Calculated properties

According to DFT-r2SCAN, orthorhombic ZnMg₅N₄ (Pmmn, no. 59) has a shear modulus G of 67 GPa and a modulus of elasticity in tension of 171 GPa.
According to DFT-r2SCAN, trigonal V₇Nb₂Ta₂Ge (P3m1, no. 156) has a shear modulus G of 69 GPa and a modulus of elasticity in tension of 186 GPa.